cubic Fr2RbPuCl6 in Fm-3m, cubic / r2SCAN+U / volume: 39.3 Å³/atom
Sr2Au2Ge3 in P21/m, Si substituting for Ge (9-fold site), 1 in 12 / r2SCAN / substitution energy: 0.18 eV
cubic Sr2Au in Fm-3m, cubic / PET-OMAD-S (machine-learned potential) (remark: without LO-TO splitting) / top optical phonon: 129 cm-1
monoclinic SrCaSiS4 in P21/m, monoclinic / r2SCAN / electrons per atom (filled shells, Si 3p): 2.3 / electrons per atom (filled shells, S 3p): 5.0 / band centre from the valence band top (filled shells, S 3p): -2.05 eV